Calculated properties

We ran r²SCAN+SOC on tetragonal CuSbOS (P4/nmm, tetragonal) and found that its valence-band spin splitting Δ$_v$ is 0.00 meV, its valence-band spin-splitting coefficient α is 0.00 eV Å, its SOC-induced conduction-band spin splitting is 0.00 meV and its spin-splitting strength α in the conduction band is 0.00 eV Å. We ran r2SCAN meta-GGA on tetragonal ordered W$_{0.8}$Mo$_{0.2}$ (I4/m, tetragonal) and found that its formation energy per atom is 0.0 eV atom⁻¹. We ran r2SCAN meta-GGA on trigonal In$_6$NiMgSr$_2$ (P$\bar{3}$m1, trigonal) and found that its real dielectric function ε$_1$(633 nm) is -4.9 and its optical dielectric constant (imaginary part, 633 nm) is 19. When tetragonal Ga$_5$AgSe$_4$S$_4$ (P$\bar{4}$2m, tetragonal) is calculated with r²SCAN+rVV10, the max. AOFM for longitudinal acoustic waves is 30.37 10⁻¹⁵ s³/kg, the maximum n⁷p²/(ρv) for Brillouin scattering is 898 10⁻⁹ m² s/kg, the orientation-averaged dn/dp is 19.84 10⁻³ per GPa and the largest stress-optical coefficient is 39.17 per TPa. We ran HSE06 hybrid DFT on an oxygen vacancy defect (VO) in tetragonal Nd$_4$Na$_5$Si$_4$O$_{16}$F (I$\bar{4}$, tetragonal) (Wyckoff site 8g, x = 0.05, y = 0.18, z = 0.22) (remark: further charges may be stable; 4f levels left out) and found that its ε(0/2+) − E$_v$ is 3.79 eV and its E$_c$ − ε(0/2+) is 2.54 eV. We ran r2SCAN meta-GGA on Cu2HgSiSeS3 (Cm) and found that its average volume per atom is 20 Å³/atom. We ran r2SCAN meta-GGA on monoclinic Pd$_8$Ti$_2$Sc (C2/m, monoclinic) and found that its product of resistivity and electron mean free path along the least favourable axis is 30.0 ×10⁻¹⁶ Ω m². We ran r2SCAN meta-GGA on a (11$\bar{2}$0) slab of rhombohedral VGa$_3$O$_7$ (R3m, rhombohedral) and found that its surface energy γ is 1.6 J m⁻². We ran DFT (PBEsol) on Sn4S7O (P1) and found that its lowest optical-branch frequency at the BZ center (negative for an imaginary mode) is 36.85 cm^-1, its mean clamped-ion dielectric constant is 6.090 and its orientationally averaged refractive index in the long-wavelength limit is 2.468. We ran r2SCAN meta-GGA on rhombohedral Sc$_8$As$_3$PS$_3$ (R$\bar{3}$m, rhombohedral) and found that its plasma frequency is 2.87 eV, its Fermi velocity v$_F$ (rms) is 3.60 ×10⁵ m/s, its ρλ is 23.9 ×10⁻¹⁶ Ω m², its smallest intraband plasma frequency is 2.80 eV, its ħω_p (max) is 2.91 eV and its ρ$_{0λ}$ along the best axis is 22.8 ×10⁻¹⁶ Ω m². When orthorhombic ordered W$_{0.5}$Mo$_{0.5}$O$_2$ (Cmmm, orthorhombic) (temperature: 300, mass of: Mo, mass: 45.0) is calculated with Boltzmann equation in r²SCAN+U, with Mo's mass set to 45, the mean phonon Γ/ω at 300 K (r2SCAN+U BTE, atomic mass of one species altered) is 0.86 %, the interband tunnelling share of the lattice thermal conductivity at 300 K (Boltzmann equation, r²SCAN+U, modified mass for one element) is 0.48 %, the four-phonon scattering fraction for heat-carrying phonons at 300 K (BTE, r2SCAN+U, one element's mass changed) is 3.6 % and the phonon MFP at 50% κ$_L$ accumulation at 300 K from the r2SCAN+U BTE with the atomic mass of one element modified is 70.0 nm. We ran r²SCAN+rVV10 on rhombohedral SbS$_{24}$I$_3$ (R3m, rhombohedral) and found that its magnitude of C$_Q$(I) is 1152 MHz and its frequency of the uppermost I NQR line is 345 MHz.